Calculated properties

Compound & Symmetry & System & Method & Result \\
\hline
FeTi₂VO₇ & No. 2 & double counting: following, kelvin: 1200 & PBEsol+DMFT at 1200 K, paramagnetic & band gap of the paramagnetic state from DMFT 0.4 eV; largest long-time local moment (z component, paramagnetic DMFT) 4.7 Bohr magnetons; largest equal-time local moment ⟨m_z²⟩^(1/2) from dynamical mean-field theory (DMFT) 4.73 Bohr magnetons \\
Co₅Ga₃ & No. 123 & double counting: fixed, kelvin: 600 & PBEsol+DMFT at 600 K with a fixed double counting, paramagnetic & band gap of the paramagnetic state from DMFT 0.0 eV; DMFT mass enhancement 2.5; DMFT-calculated electronic heat capacity coefficient per f.u. 117.9 mJ/(mol K²); largest long-time local moment (z component, paramagnetic DMFT) 0.8 Bohr magnetons; largest equal-time local moment ⟨m_z²⟩^(1/2) from dynamical mean-field theory (DMFT) 1.56 Bohr magnetons \\
MoCl₃ (molybdenum trichloride) & No. 193 & u: 3.7, j: 0.76, double counting: following, kelvin: 600 & PBEsol+DMFT at 600 K with U = 3.7 eV and J = 0.76 eV, paramagnetic & band gap of the paramagnetic state from DMFT 1.0 eV; largest long-time local moment (z component, paramagnetic DMFT) 2.8 Bohr magnetons; largest equal-time local moment ⟨m_z²⟩^(1/2) from dynamical mean-field theory (DMFT) 3.01 Bohr magnetons \\
NaFeO₂ (sodium ferrite) & No. 122 & double counting: following, kelvin: 600 & PBEsol+DMFT at 600 K, paramagnetic & band gap of the paramagnetic state from DMFT 3.9 eV; largest long-time local moment (z component, paramagnetic DMFT) 4.7 Bohr magnetons; largest equal-time local moment ⟨m_z²⟩^(1/2) from dynamical mean-field theory (DMFT) 4.69 Bohr magnetons \\